Calculated properties

formula  space group  theory  volume [Å³/atom]
monoclinic Co3Ru2Si5  C2/m  DFT (PBEsol)  11.5